formula & symmetry & case & method & result & measured \\
\hline
HfRh₂Zn & I4/mmm & on the lattice of TaRh2Zn & PBEsol+DMFT & electronic specific heat coefficient 3.824 mJ/(mol K²) & - \\
MgNiIn & Fddd & - & r2SCAN meta-GGA & energy above hull (E_hull) 0.0 meV per atom; atomisation energy per atom 3.14 eV/atom; DOS at the Fermi level 0.25 per eV per atom; Sommerfeld constant without mass enhancement 1.74 mJ/(mol K²); density 6.39 g/cm3 & - \\
Ga2O3 & Pbcn & - & r2SCAN meta-GGA & 50 K vibrational entropy 2.5 J/(mol K); 100 K vibrational entropy 15.5 J/(mol K); 200 K vibrational entropy 50.0 J/(mol K); 298 K vibrational entropy 82.5 J/(mol K); 600 K vibrational entropy 156.0 J/(mol K); 1000 K vibrational entropy 216.5 J/(mol K) & Ga2O3 (β, C2/m): standard entropy 20.31 cal/(mol K) (298 K) \\
Lu₂CBi & P6₃/mmc & - & r2SCAN, harmonic, at constant volume & harmonic heat capacity CV at 298 K (r2SCAN) 90.0 J/(mol K) & - \\
Ni₃Zn₃Ga₂ & Pmmm & - & PBEsol+DMFT & electronic specific heat coefficient 8.440 mJ/(mol K²) & - \\
Y3SnN & Cmcm & - & r2SCAN meta-GGA & energy above hull (E_hull) 77 meV per atom; atomisation energy per atom 5.25 eV/atom; DOS at the Fermi level 0.55 per eV per atom; Sommerfeld constant without mass enhancement 6.45 mJ/(mol K²); density 5.85 g/cm3; spin-orbit-corrected formation energy per atom -1.170 eV/atom & - \\
B1 AgBr & - & - & PET-OMAD-S (machine-learned potential) & direction-averaged CLTE at room temperature 27.19 ppm/°C; Grüneisen coefficient at a temperature of 300 K 2.302; isobaric heat capacity at room temperature 52.00 J/(mol K); entropy at 298.15 K 105.78 J/(mol K) & linear thermal expansion coefficient 35 10⁻⁶/K (cubic, 350 K), Grüneisen parameter 2.05 (298 K), heat capacity 52.38 J/(mol K) (298 K), standard entropy 107.1 J/(mol K) (298.15 K) \\
CsCdP₃O₉ & Pnma & - & r2SCAN meta-GGA & CV at 50 K 66 J/(mol K); CV at 100 K 118 J/(mol K); CV at 200 K 186 J/(mol K); CV at 298 K 231 J/(mol K); CV at 600 K 300 J/(mol K); CV at 1000 K 329 J/(mol K) & - \\
quaternary Heusler MnCoNiGa & - & - & r2SCAN meta-GGA & energy above hull (E_hull) 0.0 meV per atom; atomisation energy per atom 4.23 eV/atom; DOS at the Fermi level 0.24 per eV per atom; Sommerfeld constant without mass enhancement 2.28 mJ/(mol K²); density 8.51 g/cm3 & - \\
MoAl₅ & R3̄c & - & PBEsol+DMFT & electronic specific heat coefficient 4.056 mJ/(mol K²) & - \\
Y₂(CO₃)₃ & I2₁3 & - & r2SCAN meta-GGA & CV at 50 K 43 J/(mol K); CV at 100 K 111 J/(mol K); CV at 200 K 176 J/(mol K); CV at 298 K 214 J/(mol K); CV at 600 K 284 J/(mol K); CV at 1000 K 319 J/(mol K) & - \\
Sc₂MnCuGa₄ & Amm2 & - & r2SCAN meta-GGA & energy above hull (E_hull) 47 meV per atom; atomisation energy per atom 3.80 eV/atom; DOS at the Fermi level 0.56 per eV per atom; Sommerfeld constant without mass enhancement 10.64 mJ/(mol K²); density 6.18 g/cm3 & - \\
Sr₂Cu(AsO₄)₂ & C2/m & - & r2SCAN meta-GGA & 50 K vibrational entropy 29 J/(mol K); 100 K vibrational entropy 91 J/(mol K); 200 K vibrational entropy 205 J/(mol K); 298 K vibrational entropy 295 J/(mol K); 600 K vibrational entropy 488 J/(mol K); 1000 K vibrational entropy 644 J/(mol K) & - \\
PbSn2Te3 & P-3m1 & - & PET-OMAD-S (machine-learned potential) & lowest Γ-point phonon frequency excluding acoustic modes (imaginary reported as negative) 35.87 cm-1; direction-averaged CLTE at room temperature 27.18 ppm/°C; CTE perpendicular to c at room temperature 6.129 ppm/°C; linear thermal expansivity along c at room temperature 69.29 ppm/°C; Grüneisen coefficient at a temperature of 300 K 2.690; isobaric heat capacity at room temperature 157.62 J/(mol K) & - \\
CaHfN₂ & R3̄m & - & PET-OMAD-S (machine-learned potential) & entropy at 298.15 K 78.72 J/(mol K) & - \\
Ca4AgAu3 & Pmm2 & - & r2SCAN meta-GGA & energy above hull (E_hull) 4 meV per atom; atomisation energy per atom 3.40 eV/atom; DOS at the Fermi level 0.61 per eV per atom; Sommerfeld constant without mass enhancement 11.52 mJ/(mol K²); density 6.98 g/cm3; spin-orbit-corrected formation energy per atom -0.721 eV/atom & - \\
SnVO₂ & R3̄m & - & r2SCAN meta-GGA & energy above hull (E_hull) 133 meV per atom; atomisation energy per atom 5.29 eV/atom; DOS at the Fermi level 0.19 per eV per atom; Sommerfeld constant without mass enhancement 1.84 mJ/(mol K²); density 6.19 g/cm3; spin-orbit-corrected formation energy per atom -1.874 eV/atom & - \\
TiAl3-type Pd3In & I4/mmm & - & PBEsol+DMFT & electronic specific heat coefficient 2.928 mJ/(mol K²) & - \\
Hf₃Co & P4/mmm & - & PBEsol+DMFT & electronic specific heat coefficient 13.160 mJ/(mol K²) & - \\
SrLu₃AlSiO₉ & P2₁/c & - & r2SCAN, harmonic & ω_upper/ω_lower of the lowest phonon gap (r2SCAN, 1 if none) 1.14; vibrational zero-point energy at the r²SCAN level 71.1 meV per atom; vibrational entropy S_vib at 298 K (r2SCAN) 300 J/(mol K) & - \\
Ta3B2 & P4/mbm & - & r2SCAN, harmonic & upper bound of the lowest-frequency phonon gap divided by its lower bound (r²SCAN calculation, 1 without a gap) 2.10; vibrational zero-point energy at the r²SCAN level 59.0 meV per atom; vibrational entropy S_vib at 298 K (r2SCAN) 108.5 J/(mol K) & - \\
La3Fe2O3P2 & I4/mmm & - & PBEsol+DMFT & electronic specific heat coefficient 14.32 mJ/(mol K²) & - \\
Na₂GaAs₂ & C2/m & - & r2SCAN meta-GGA & energy above hull (E_hull) 77 meV per atom; atomisation energy per atom 2.62 eV/atom; DOS at the Fermi level 0.16 per eV per atom; Sommerfeld constant without mass enhancement 1.90 mJ/(mol K²); density 3.79 g/cm3 & - \\
MgIr₂Al₂ & P4/mbm & - & r2SCAN meta-GGA & energy above hull (E_hull) 39 meV per atom; atomisation energy per atom 5.44 eV/atom; DOS at the Fermi level 0.25 per eV per atom; Sommerfeld constant without mass enhancement 2.95 mJ/(mol K²); density 10.31 g/cm3; spin-orbit-corrected formation energy per atom -0.782 eV/atom & - \\